Computed values

[r²SCAN+rVV10] monoclinic C9H6CrO3 in No. 11, small hole polaron: polaron binding energy = 0.30 eV, energy level above the valence band maximum = 0.72 eV, lattice distortion energy = 0.42 eV
[DFT (r2SCAN)] tetragonal Cu2InBSe4 in No. 82, small hole polaron (remark: no self-trapped carrier was found): polaron binding energy = 0.00 eV
[DFT (r2SCAN)] rhombohedral Ba3Lu4O9 in No. 146, self-trapped electron polaron (remark: no self-trapped carrier was found): polaron binding energy = 0.00 eV
[r²SCAN+rVV10] C4H6AgN3 in I-42d, self-trapped electron: polaron binding energy = 0.65 eV, energy level below the conduction band minimum = 2.18 eV, lattice distortion energy = 1.50 eV, barrier height for site-to-site hopping = 0.29 eV
[DFT (r2SCAN)] β-NaFeO2-type CdGeN2, self-trapped electron polaron (remark: no self-trapped carrier was found): polaron binding energy = 0.00 eV
[DFT (r2SCAN)] BaMg3(CO3)4 in R32, self-trapped hole: polaron binding energy = 1.21 eV, energy level above the valence band maximum = 2.68 eV, lattice distortion energy = 1.47 eV
[DFT (r2SCAN)] rhombohedral LiTbSe2 in No. 166, small hole polaron (remark: no self-trapped carrier was found): polaron binding energy = 0.00 eV